[r²SCAN] Ge2O7SrTi (C2): refractive index for light polarized along the b axis = 1.966, RI for light linearly polarised in the direction θ = 35° (from z), φ = 180° (from x) = 1.970, RI for light linearly polarised in the direction θ = 55° (from z), φ = 0° (from x) = 2.015
[r²SCAN] BeHgTe2 (I-42d): ordinary index of refraction n_o (E ⊥ c) = 3.130, refractive index n_c (E ∥ c) = 2.964
[r²SCAN] CdSe2Zn (P3m1): ordinary index of refraction n_o (E ⊥ c) = 2.516, refractive index n_c (E ∥ c) = 2.560
[r²SCAN] S5SnSr2Zn (Cmc21): refractive index for light polarized along the a axis = 2.487, refractive index for light polarized along the b axis = 2.397, refractive index n_c (E ∥ c) = 2.389
[r2SCAN and r2SCAN+rVV10] InLa5Se8 (I-4): ordinary index of refraction n_o (E ⊥ c) = 3.091, refractive index n_c (E ∥ c) = 3.026
[r2SCAN and r2SCAN+rVV10] CdMg2Te5Zn2 (I-4m2): ordinary index of refraction n_o (E ⊥ c) = 2.557, refractive index n_c (E ∥ c) = 2.517
[r²SCAN] As4Ga2SiZn (I-42m): ordinary index of refraction n_o (E ⊥ c) = 3.357, refractive index n_c (E ∥ c) = 3.375
[r2SCAN and r2SCAN+rVV10] AlBa2BiS5 (Cmc21): refractive index for light polarized along the a axis = 2.528, refractive index for light polarized along the b axis = 2.382, refractive index n_c (E ∥ c) = 2.308
[r2SCAN and r2SCAN+rVV10] Hg2TeO3 (Pma2): refractive index for light polarized along the a axis = 2.234, refractive index for light polarized along the b axis = 2.226, refractive index n_c (E ∥ c) = 2.237